Calculations on I1 Na1 O6 Pd1 (P312) with r2SCAN yield a formation enthalpy of -0.7 eV per atom.
Calculations on Ca3NiTi8F40 (Cm) with PBE0 yield a formation enthalpy of -3.6 eV per atom.